{"formula": "CsLaTe2", "sg": "R-3m", "xc": "PBEsol", "cell volume (hexagonal axes) [Å³]": 500.8, "number of atoms in the cell": 12, "volume per atom [Å³]": 41.73}
{"formula": "Cs2Cl", "sg": "R-3m", "xc": "vdW-DF3-opt2", "cell volume (hexagonal axes) [Å³]": 546.1, "number of formula units Z": 3}
{"formula": "MoBeZn", "sg": "Imma", "xc": "PBE", "cell volume (Z = 4) [Å³]": 146.5}
{"formula": "In4GaSb3N2", "sg": "Imm2", "xc": "PET-MAD-S 1.6 (machine-learned potential)", "cell volume (Z = 2) [Å³]": 484.9, "volume per atom [Å³]": 24.24}
{"formula": "ordered Sn0.5Ge0.5Pb2", "sg": "P3m1", "xc": "LDA", "cell volume (12 atoms) [Å³]": 423.3}
{"formula": "Pd3Ag2Pb", "sg": "Cmmm", "xc": "optB88-vdW", "cell volume [Å³]": 213.1, "number of formula units Z": 2}
{"formula": "Sc2Au3Zn", "sg": "P-3m1", "xc": "PET-OMat-S (machine-learned potential)", "cell volume (6 atoms) [Å³]": 111.7}
{"formula": "Cs3SnBi3", "sg": "P1", "xc": "PBEsol", "remark": "doubtful: it relaxed to a cell whose proportions differ from the given one's by over 8%", "cell volume (7 atoms) [Å³]": 323.7}
{"formula": "Ca8Rh2Pt", "sg": "Cm", "xc": "r2SCAN", "cell volume [Å³]": 646.6, "number of atoms in the cell": 22}
{"formula": "BiTa3S6", "sg": "P6322", "xc": "HSE06", "cell volume (Z = 2) [Å³]": 410.0}
{"formula": "YInTeSe", "sg": "R3m", "xc": "SevenNet-0 (machine-learned potential)", "cell volume (hexagonal axes) [Å³]": 378.3, "number of formula units Z": 3}
{"formula": "SnGe2Te3", "sg": "C2/m", "xc": "LDA", "cell volume [Å³]": 651.3, "number of atoms in the cell": 24}
{"formula": "Ca6Mg2O", "sg": "Fm-3m", "xc": "PET-OMAD-S (machine-learned potential)", "cell volume (Z = 4) [Å³]": 1042, "volume per atom [Å³]": 28.95}
{"formula": "HoUSe4", "sg": "C2/m", "xc": "r2SCAN+rVV10", "cell volume [Å³]": 355.3, "number of atoms in the cell": 12}
{"formula": "YAP (yttrium monoaluminate)", "xc": "HSEsol", "cell volume (20 atoms) [Å³]": 198.4, "volume per atom [Å³]": 9.920}
{"formula": "Sc2InGaN4", "sg": "Amm2", "xc": "r2SCAN+D3(BJ)", "cell volume [Å³]": 220.8, "number of atoms in the cell": 16}
{"formula": "zirconium(IV) telluride", "sg": "P-3m1", "xc": "PBE+D3(BJ)", "remark": "doubtful", "cell volume (Z = 1) [Å³]": 85.15}
{"formula": "hafnium diantimonide", "sg": "P4/nmm", "xc": "PET-MAD-S 1.6 (machine-learned potential)", "cell volume (6 atoms) [Å³]": 145.1}
{"formula": "GaAl4", "sg": "C2/m", "xc": "MACE-MPA-0 (machine-learned potential)", "cell volume [Å³]": 167.1, "number of formula units Z": 2}
{"formula": "HoBi2O4Cl", "sg": "P4/mmm", "xc": "r2SCAN+rVV10", "cell volume (8 atoms) [Å³]": 130.8, "volume per atom [Å³]": 16.35}
{"formula": "strontium zirconium oxide", "sg": "Cmcm", "xc": "rigid-ion Morse (force field)", "cell volume (40 atoms) [Å³]": 563.1, "volume per atom [Å³]": 14.08}
{"formula": "FeCu2Al3", "sg": "Cmmm", "xc": "r2SCAN", "cell volume [Å³]": 302.4, "number of formula units Z": 4, "volume per atom [Å³]": 12.60}
{"formula": "LaZn2Sn2", "sg": "I4/mmm", "xc": "PBEsol", "cell volume [Å³]": 228.0, "number of atoms in the cell": 10}
{"formula": "TaNbCN", "sg": "Pm", "xc": "LAK", "cell volume (8 atoms) [Å³]": 91.54, "volume per atom [Å³]": 11.44}